- tetragonal HfTiRe in P4/nmm, #129: r²SCAN formation energy per atom -0.27 eV atom⁻¹